First-principles data

Compound & Symmetry & Case & Functional & Computed band gap [eV] & lab value \\
\hline
In$_{4}$AsPSb$_{2}$ & I$\bar{4}$ & - & DFT (PBEsol) & 0.00 & - \\
Al$_{7}$Sb$_{5}$As$_{2}$ & R3m & external pressure of 4.5 GPa & DFT-LDA & 0.65 & - \\
Hf$_{4}$TiC$_{5}$ & I4/m & - & DFT (r2SCAN) & 0.00 & - \\
BS & Fmm2 & lattice fixed to that of BSe & HSE06+D3 & 2.56 & BS (rhombohedral (r-BS), R-3m): optical gap = 3.1 eV (powder, absorption onset at 400 nm, p-type, UV-vis absorption) \\
CdTeSe (Se content 62.9%) & F$\bar{4}$3m & randomly substituted solid solution & hybrid DFT (HSE06) & 1.43 & - \\
Nb$_{7}$Si$_{8}$PO$_{32}$ & Fmm2 & - & hybrid DFT (HSE06) & 0.25 & - \\
KTl$_{2}$PaS$_{4}$ & P2/m & - & hybrid DFT (HSE06) & 1.62 & - \\
Cs$_{2}$SrP$_{2}$O$_{6}$ & R$\bar{3}$m & - & DFT (r2SCAN) & 5.57 & - \\
KYTe$_{2}$ & R$\bar{3}$m & - & hybrid DFT (HSE06) & 2.03 & - \\
ScPSe$_{2}$S$_{2}$ & P$\bar{1}$ & - & hybrid DFT (HSE06) & 2.25 & - \\
Hf$_{5}$Pt$_{3}$ & P$\bar{4}$m2 & +2% [001] uniaxial strain & MS2 & 0.00 & - \\
CoU$_{2}$O$_{6}$ & P321 & - & hybrid DFT (HSE06) & 3.59 & - \\
ZnHfN$_{2}$ & P3m1 & start: r²SCAN & GW (G₀W₀@r2SCAN) & 3.37 & - \\
SrAgGa6 & P4/mmm & - & hybrid DFT (HSE06) & 0.00 & - \\
Ti$_{6}$C & P$\bar{3}$1m & lattice fixed to that of Sc$_{6}$C & hybrid DFT (HSE06) & 0.00 & - \\
ZrFe4In & F-43m & - & DFT (r2SCAN) & 0.00 & - \\